First-principles data

Formula & Theory & Remark & Cahill-Pohl minimum thermal conductivity at 300 K [W/(m K)] & Cahill-Pohl minimum thermal conductivity at high temperature [W/(m K)] & Longitudinal speed of sound [km/s] & Transverse speed of sound [km/s] \\
\hline
Hf27Al11.6O41.8N19.7 glass & r2SCAN+rVV10 & a learned potential made the glass & 1.0 & 1.1 & 5.29 & 2.76 \\
Si26.1Mg15.3O41N17.6 glass & r2SCAN+rVV10 & a learned potential made the glass & 1.3 & 1.7 & 7.38 & 4.18 \\
Ge23.3Zr10O66.7 glass & r2SCAN+rVV10 & a learned potential made the glass & 0.86 & 0.94 & 4.62 & 2.58 \\
Si22.2Al14.8O56.1N6.9 glass & r2SCAN+rVV10 & a learned potential made the glass & 1.2 & 1.5 & 6.98 & 3.99 \\
Al29Hf9.2O61.8 glass & r2SCAN+rVV10 & a learned potential made the glass & 1.2 & 1.5 & 6.44 & 3.48 \\
Si21.5O54.8Na23.7 glass & r2SCAN+rVV10 & a learned potential made the glass; the cells have voids & 0.89 & 0.99 & 4.88 & 2.80 \\
amorphous Hf0.46Al0.38Si0.16O1.81 & r2SCAN+rVV10 & a learned potential made the glass & 1.0 & 1.2 & 5.30 & 2.83 \\
silicon-tellurium-selenium glass (47 at.% Si, 27 at.% Te and 26 at.% Se) & r2SCAN+rVV10 & a learned potential made the glass; its conductivities tend to be high & 0.36 & 0.36 & 2.96 & 1.70 \\
Si21.5Al11.3Ca3.6O63.6 glass & r2SCAN+rVV10 & a learned potential made the glass & 1.0 & 1.2 & 5.74 & 3.44 \\
Al21.5Ba10.3Si7.7La3.4O44.4N12.5 glass & r2SCAN+rVV10 & a learned potential made the glass & 0.92 & 1.0 & 5.38 & 2.91 \\
Zn23.2Ga16.7Hf3.9O56.1 glass & r2SCAN+rVV10 & a learned potential made the glass & 0.95 & 1.1 & 5.04 & 2.54 \\
Hf21.5La10.4Ta2.8O65.4 glass & r2SCAN+rVV10 & a learned potential made the glass & 0.80 & 0.87 & 4.36 & 2.31 \\
Ta25.4La4.5O70.1 glass & r2SCAN+rVV10 & a learned potential made the glass & 0.71 & 0.75 & 3.83 & 2.08 \\
Ga29.9Sn8.4O61.7 glass & r2SCAN+rVV10 & a learned potential made the glass & 1.0 & 1.2 & 5.44 & 2.90 \\
germanium-antimony-tellurium-selenium glass (7 at.% Ge, 23 at.% Sb, 24 at.% Te and 46 at.% Se) & r2SCAN+rVV10 & a learned potential made the glass; its conductivities tend to be high & 0.25 & 0.26 & 2.22 & 1.19 \\
SiB0.5N1.833 glass (2.854 g/cm3) & r2SCAN+rVV10 & a learned potential made the glass & 1.6 & 2.6 & 10.3 & 6.02 \\
amorphous Hf60Y22Al18 oxynitride with 20% N & r2SCAN+rVV10 & a learned potential made the glass & 0.94 & 1.1 & 5.09 & 2.68 \\
Si21.4Al14.3O64.3 glass & r2SCAN+rVV10 & a learned potential made the glass & 1.1 & 1.3 & 6.08 & 3.62 \\
amorphous Ta59Hf41 oxide & r2SCAN+rVV10 & a learned potential made the glass & 0.81 & 0.88 & 4.27 & 2.32 \\
amorphous In48Zn26Zr26 oxide & r2SCAN+rVV10 & a learned potential made the glass & 0.93 & 1.0 & 5.27 & 2.58 \\
amorphous As23In7S70 & r2SCAN+rVV10 & a learned potential made the glass; its conductivities tend to be high & 0.33 & 0.34 & 2.57 & 1.40 \\
amorphous Si76Al24 oxynitride with 16% N & r2SCAN+rVV10 & a learned potential made the glass & 1.2 & 1.5 & 6.89 & 4.00 \\
amorphous Sn65Ge22Zn13 oxide & r2SCAN+rVV10 & a learned potential made the glass & 0.92 & 1.0 & 4.90 & 2.64 \\
La20.3Hf10.8Ba10.4O50.9N7.6 glass & r2SCAN+rVV10 & a learned potential made the glass & 0.62 & 0.65 & 3.98 & 2.00 \\